Computed values

beta-CuN$_3$ was studied in r2SCAN, where its unit cell volume (16 atoms) equals 194.4 Å³ and its volume per atom equals 12.15 Å³. Within r2SCAN, Sn$_3$SeTe$_2$ [No. 71] is found to have a unit cell volume of 367.3 Å³, a number of formula units Z of 2 and a volume per atom of 30.61 Å³.